Calculated properties

crystal & space group & functional & result \\
\hline
W$_3$ReC$_3$ & P6$_3$mc & r2SCAN+rVV10 & cell volume V 154.6 Å³; number of atoms in the cell 14 \\
ordered NbW$_{0.5}$Mo$_{0.5}$ & P4/mmm & r²SCAN & cell volume V 66.96 Å³; number of atoms in the cell 4; volume per atom 16.74 Å³ \\
Ag$_6$AsPS$_8$ & Pm & GGA-PBEsol & cell volume V 338.9 Å³; number of atoms in the cell 16 \\
C$_{16}$H$_{12}$FeN$_8$ & C2/c & r2SCAN+rVV10 & cell volume V (Z = 4) 1545 Å³ \\
AlGe$_2$N$_4$ & I-42d & r²SCAN & cell volume V (28 atoms) 320.0 Å³ \\
tricobalt nitride & P-6m2 & r²SCAN & cell volume V 37.37 Å³; number of formula units Z 1 \\
Li$_3$Zn & Fm-3m & PBE+D4 & cell volume V (16 atoms) 261.6 Å³ \\
PtPbBiO$_6$ & P312 & r²SCAN & cell volume V (Z = 1) 125.6 Å³; volume per atom 13.95 Å³ \\
Rb$_2$AgTlF$_6$ & C2/m & r²SCAN & cell volume V 363.5 Å³; number of atoms in the cell 20; volume per atom 18.18 Å³ \\
Li$_2$GeSe$_3$ & Imm2 & rev-vdW-DF2 & cell volume V (12 atoms) 286.3 Å³ \\
Be$_2$AlPN$_4$ & P-4m2 & HSE & cell volume V (Z = 1) 67.28 Å³ \\
ordered Ga$_{0.5}$Al$_{0.5}$P$_{0.5}$Sb$_{0.5}$ & Pmm2 & DFT-LDA & cell volume V (4 atoms) 95.15 Å³ \\
WNi$_6$Sb & P2$_1$/m & r²SCAN & cell volume V (16 atoms) 193.0 Å³ \\
PtCu$_2$Al & I-4m2 & r²SCAN & cell volume V (Z = 2) 103.9 Å³ \\
CaCdZnTe$_3$ & P3m1 & SevenNet-0+D3(BJ) (machine-learned potential) & cell volume V (Z = 1) 210.0 Å³; volume per atom 34.99 Å³ \\
InGa5P3Sb3 & P3m1 & r2SCAN+D3(BJ) & cell volume V 299.5 Å³; number of atoms in the cell 12 \\